Formula & Space group & Theory & Remark & Result \\
\hline
Pm-3m NiAl(110)/P4mm BaTiO3(110) Schottky contact & - & r2SCAN+rVV10 with HSE06 band edges & this method failed a lab check: a barrier's change between two metals on one substrate & φBn 0.03 eV; φBp 3.25 eV \\
CuAlTeSe & Cc & r²SCAN & - & E_hull 16 meV atom⁻¹; cohesive energy (E_coh) 3.64 eV per atom; mass density 5.06 g cm⁻³; formation energy per atom including spin-orbit coupling -0.566 eV per atom \\
Li3LaBi2 & P-3m1 & r2SCAN + SOC & The undoped crystal's own electrons and holes change the coefficient by 10 μV/K or more up to 10¹⁹ per cm³ at 300 K, up to 10²⁰ at 600 K and up to 10²⁰ at 900 K, and the second set's often at heavier doping and lower temperature too. Those values, of which some even have their sign reversed, hang on the overlap, and on giving electrons and holes the same relaxation time. r2SCAN can close a real gap. HSE06 gives these bands no gap & thermoelectric power of the undoped crystal at room temperature with density-of-states scattering 27 μV/K; thermoelectric power of the undoped crystal at 600 K with density-of-states scattering 45 μV/K; thermoelectric power of the undoped crystal at 900 K with density-of-states scattering 54 μV/K \\
trigonal Br6CsHgSc & P312, #149 & r²SCAN & - & r2SCAN Eg w/o SOC 2.54 eV \\
cubic MgNTi3 & Pm-3m, #221 & r²SCAN & - & formation energy per atom -0.78 eV per atom \\
orthorhombic CdHg3Se2Te2 & Cmm2, #35 & PET-OMat-S (machine-learned potential) & - & lowest q = 0 optical phonon frequency ν_opt (minus sign if imaginary) 11.42 cm-1 \\
tetragonal BrCs2N3 & P4/mbm, #127 & r²SCAN & - & formation energy per atom -0.87 eV per atom \\
cubic InScZn(210) & F-43m, #216 & r²SCAN & - & electron work function 3.89 eV \\
tetragonal As3La2MgRh4 & P-4m2, #115 & r²SCAN & - & shortest Rh–As distance 2.43 Å; shortest Mg–Rh distance 2.61 Å; shortest La–Rh distance 3.15 Å \\
YAl & Cmcm & r²SCAN & - & relative change in magnetic moment per unit volumetric strain, (dM/M)/(dV/V) -0.80; inverse volume compressibility 63.2 GPa \\
tetragonal AgBiCl6Rb2 & I4/m, #87 & r2SCAN + SOC & - & spin splitting ΔEVB 0.00 meV; linear-in-k valence-band spin-splitting parameter 0.00 eV Å; conduction-band spin splitting 0.00 meV; spin-splitting parameter α of the conduction band 0.00 eV Å \\
tetragonal GaNb6Pt & I4/mmm, #139 & r²SCAN & - & unscreened free-carrier plasma energy ħω_p 3.85 eV; lowest of the three principal unscreened plasma energies 3.63 eV; first (lowest) plasmon energy 20.30 eV; plasmonic FOM (−Re ε/Im ε) at 633 nm 0.16; solar absorptivity of the opaque material 36 %; visible light transmittance of a 10 nm film 17 % \\